When Mg3Ni4O8 (space group R-3m) is calculated with r2SCAN, the ρ is 5.06 g/cc and the cohesive energy per atom is 4.97 eV per atom.

When B4 Fe1 Gd1 (space group Pbam, orthorhombic) is calculated with r2SCAN, the ρ is 7.27 g/cc, the energy relative to competing phases is -4 meV/atom, the cohesive energy per atom is 6.12 eV per atom and the electronic DOS g(EF) is 0.20 per eV per atom.

We ran optB86b-vdW on Er1 Na1 Te2 (space group R3̄m, rhombohedral) and found that its ρ is 6.04 g/cc.

When half-Heusler LiMgAs is calculated with r2SCAN, the ρ is 3.01 g/cc, the energy relative to competing phases is -88 meV/atom and the cohesive energy per atom is 2.95 eV per atom.

We ran r²SCAN+rVV10 on PtPoO4 (space group P21/c) and found that its ρ is 10.29 g/cc, its energy relative to competing phases is 27 meV/atom and its cohesive energy per atom is 4.22 eV per atom.

When Al1 Ge1 Y1 (space group Cmcm, orthorhombic) is calculated with r2SCAN, the ρ is 5.15 g/cc, the energy relative to competing phases is -33 meV/atom, the cohesive energy per atom is 4.59 eV per atom and the electronic DOS g(EF) is 0.26 per eV per atom.

Measurements on Ta (Im-3m) find a density of 16.67 g/cm³ (293 K, X-ray) and a = 3.303 Å (293 K, X-ray diffraction). We ran PBEsol on Ta (tantalum) (space group Im3̄m, cubic) and found that its ρ is 17.00 g/cc, its mean nearest-neighbour (NN) spacing is 2.842 Å, its unit-cell edge length a is 3.282 Å and its mean bond length at the Ta site for 8-fold coordination is 2.842 Å.

When Au1 Ba6 In1 N2 (space group Cm, monoclinic) is calculated with PBEsol, the ρ is 5.88 g/cc and the electronic DOS g(EF) is 0.73 per eV per atom.

Experimentally, KReO4 (tetragonal, I41/a) has a density of 4.68 g/cm³. When KReO4 (space group P21/m) is calculated with r2SCAN, the ρ is 4.49 g/cc and the cohesive energy per atom is 5.31 eV per atom.

Experiment gives CsCN (Pm-3m) a density of 3.34 g/cm³. We ran PBE on CsCN (cesium cyanide) (space group R3m, rhombohedral) and found that its ρ is 3.27 g/cc, its energy relative to competing phases is 117 meV/atom and its cohesive energy per atom is 4.87 eV per atom.

When CoB2O4 (space group C2/c) is calculated with r²SCAN+U, the ρ is 4.35 g/cc and the energy relative to competing phases is 47 meV/atom.

We ran PBE on Mn1 O4 Zn2 (space group Imma, orthorhombic) and found that its ρ is 5.52 g/cc, its energy relative to competing phases is 22 meV/atom and its cohesive energy per atom is 4.18 eV per atom.